Simulation summary

Q: What does G0W0+BSE give for tetragonal BaScF₅ (P4/mmm)?
A: The binding energy of the lowest direct exciton is 1.791 eV, the energy of the lowest bright exciton is 8.004 eV and the refractive index at 589 nm with excitons is 1.670.

Q: What does HSE06+BSE give for orthorhombic GaTaO₄ (Cmmm)?
A: The binding energy of the lowest direct exciton is 0.460 eV and the refractive index at 589 nm with excitons is 2.216.

Q: What does HSE06+BSE give for tetragonal GaAsS₄ (I4̄)?
A: The binding energy of the lowest direct exciton is 0.602 eV, the energy of the lowest bright exciton is 2.935 eV and the refractive index at 589 nm with excitons is 2.604.

Q: What does HSE06+BSE give for monoclinic NS (P2₁/c) (P = 6 GPa) (remark: doubtful: a label or description may not fit the structure that was computed)?
A: The binding energy of the lowest direct exciton is 0.406 eV.

Q: What does G0W0+BSE give for monoclinic HfAl₂F₈ (C2/m) (+1% equibiaxial strain in (010))?
A: The binding energy of the lowest direct exciton is 1.541 eV, the energy of the lowest bright exciton is 5.136 eV and the refractive index at 589 nm with excitons is 1.554.

Q: What does HSE06+BSE give for BaSeF6 (C2) (on the lattice of BaSF6)?
A: The binding energy of the lowest direct exciton is 2.147 eV, the energy of the lowest bright exciton is 4.081 eV, the onset of strong absorption (10 per μm) is 3.989 eV, the reflectance at 589 nm is 7.565 % and the refractive index at 589 nm is 1.759.

Experiment gives LiTaO3 (R3c) a refractive index of 2.175 (single crystal, at 589 nm).
Task: estimate the HSE06+BSE result for ferroelectric LiTaO3 (R3c).
Answer: binding energy of the lowest direct exciton 0.553 eV, energy of the lowest bright exciton 4.953 eV and refractive index at 589 nm with excitons 2.299

Q: What does HSE06+BSE give for rhombohedral ordered In₀.₂Al₀.₈N (R3̄m)?
A: The binding energy of the lowest direct exciton is 0.287 eV and the refractive index at 589 nm with excitons is 2.403.

Task: estimate the HSE06+BSE result for monoclinic MgSnP₂O₈ (C2/m) (-1.5% (100) biaxial strain, out-of-plane dimension fixed).
Answer: binding energy of the lowest direct exciton 0.672 eV and refractive index at 589 nm with excitons 1.769

Q: What does HSE06+BSE give for gurimite (Ba₃V₂O₈) (P = 8 GPa)?
A: The binding energy of the lowest direct exciton is 1.815 eV, the energy of the lowest bright exciton is 3.938 eV and the refractive index at 589 nm with excitons is 2.041.

In experiments on unstrained TiO2 (phase not stated), the refractive index is 2.6 (at 1060 nm, 298 K). In experiments on unstrained TiO2 (rutile, P42/mnm), the exciton binding energy is 0.006 eV.
Q: What does HSE06+BSE give for TiO₂(B) (C2/m) (applied [001]–[010] shear of +0.75%)?
A: The binding energy of the lowest direct exciton is 0.536 eV, the energy of the lowest bright exciton is 4.031 eV and the refractive index at 589 nm with excitons is 2.455.

Task: estimate the HSE06+BSE result for Li2Sc2Se3Te (C2).
Answer: binding energy of the lowest direct exciton 0.727 eV and energy of the lowest bright exciton 2.428 eV